At the EAM (force field) level, CuPt2W in P4/mmm (-1.5% (100) biaxial strain) shows a frequency of the lowest Γ-point optical mode (negative values denote imaginary frequencies) of 73.38 cm^-1.

At the HSE06 level, stannite ZnCu2GeS4 shows a frequency of the lowest Γ-point optical mode (negative values denote imaginary frequencies) of 81.97 cm^-1.

At the SevenNet-0 (machine-learned potential) level, Ru2Ni3Co5 in Amm2 shows a frequency of the lowest Γ-point optical mode (negative values denote imaginary frequencies) of 62.05 cm^-1.

At the PBEsol level, Pd5NiTa4 in Cmmm shows a frequency of the lowest Γ-point optical mode (negative values denote imaginary frequencies) of 78.95 cm^-1.